Ca4N2S (Cmcm) / r2SCAN / highest phonon frequency ω_max: 538 cm-1 / highest longitudinal-optic mode frequency at the Brillouin zone centre: 538 cm-1 / ⟨ωph⟩: 246 cm-1 / equivalent Debye temperature for the first phonon frequency moment: 473 K / width of the widest forbidden frequency range between phonon bands: 0 cm-1 / zero-point energy: 45.8 meV per atom
AuNiP (P4/nmm) / HSEsol / calculated bandgap energy: 0.00 eV
CrMoP2 (P-3m1), 3 + 3 superlattice / HSEsol / calculated bandgap energy: 0.00 eV
Cu3O16P4Sn (Pm) / r2SCAN / VB1–VB2 splitting in the spin channel of the VBM: 0.14 eV
Ba3S4SnTe (Cmcm), hole carriers / HSE06 + SOC / thermopower at 300 K for a doping level of 1e+18 cm⁻³: 585 uV/K / thermopower at 300 K for a doping level of 1e+19 cm⁻³: 391 uV/K / thermopower at 300 K for a doping level of 1e+20 cm⁻³: 221 uV/K / thermopower at 300 K for a doping level of 1e+21 cm⁻³: 89 uV/K
In2Se3 (Imm2), Mg_In / r2SCAN+rVV10 with HSE06 band edges (remark: further charges may be stable) / unpaired-electron count n_unp at a net charge of 0: 1 / unpaired-electron count n_unp at a net charge of -1: 0.00
Sn3Te2Cl2 (C2/m) / r2SCAN+rVV10 / calculated min. direct gap (incl. SOC): 0.74 eV
Ca2YSbO6 (R-3), at 300 K / r2SCAN / frequency below which phonons contribute 50% of κL: 65 cm-1 / frequency below which phonons contribute 90% of κL: 245 cm-1
Al2MgMnPt4 (R-3m) / r2SCAN / 450 nm reflectance: 43 % / 550 nm reflectance: 50 % / 633 nm reflectance: 64 % / 650 nm reflectance: 66 %
O8RbV3 (P21/m), (001) slab, Rb-terminated, with 2 O beneath, from the bulk band edges / HSE06 / E_vac − E_CBM: 3.34 eV
CuFeGe2Y (P21/m), (012) slab / PBEsol / surface energy: 1.47 J/m2
Cl7PuRb3 (Cm) / r2SCAN+rVV10 / volume: 33.0 Å³/atom
alpha-Bi2O3 (P21/c), +1% uniaxial strain along [100] / evGW0@r2SCAN / calculated bandgap energy: 3.19 eV; vs observed: unstrained Bi2O3 (α, monoclinic, P21/c): band gap 2.8 eV
AsCa2OSbSr2 (I4mm) / r2SCAN and r2SCAN+rVV10 / largest component of the Pockels tensor: 2.21 pm/V / largest EO figure of merit n³r: 43.3 pm/V / maximum electro-optic figure of merit n³r/ε (ε along the field): 2.48 pm/V
Te3Ti2 (P-1) / r2SCAN+rVV10 / average Bader volume of Ti: 11.6 Å^3 / average Bader volume of Te: 34.7 Å^3
AsLa6P2Te3 (C2/m) / r2SCAN+rVV10 / 46 component of the elastic stiffness tensor in Voigt notation: -10.9 GPa
Cu2Se2TeZr (C2/m) / r2SCAN / calculated min. direct gap (incl. SOC): 0.44 eV
K2ZrF6 (P-62m) / mBEEF (remark: doubtful: it includes the strain energy of another functional's geometry) / E_form: -3.61 eV per atom
C24H40O2 (P-1) / r2SCAN+rVV10 / energy separation between the two highest valence bands: 0.38 eV
BaO8SrY4 (Pmc21) / r2SCAN / electric field gradient Vzz at Ba: -10.0 ×10²¹ V/m² / ηQ(Ba): 0.54 / Ba quadrupolar coupling constant CQ (absolute value): 57.1 MHz / highest-frequency Ba NQR line: 29.9 MHz / electric field gradient Vzz at Sr: 2.67 ×10²¹ V/m² / ηQ(Sr): 0.56
Gd3ScO6 (Cmc21) / HSE06 / calculated direct gap Eg^dir: 5.23 eV
4H-SiC–a-Ba2La2O5 interface / r2SCAN with hybrid band edges (remark: a learned potential made the glass; this method failed a lab check: barrier for electrons) / electron barrier height: -0.330 eV
CdMg3Te4 (P-4m2), I_Te (next to 2 Cd and 2 Mg), 1 in 16 / r2SCAN+D3(BJ) / substitutional energy: 1.35 eV
Bi2MgO5 (Pbca) / a photodiode's simulation (drift-diffusion, with HSE06's gap and AMSET on r2SCAN's bands) / photodiode 3 dB bandwidth: 2.83 GHz / bandwidth × quantum efficiency: 2.83 GHz / photodiode saturation current density: 264.1 A/cm² / quantum efficiency at a wavelength of 355 nm: 100 %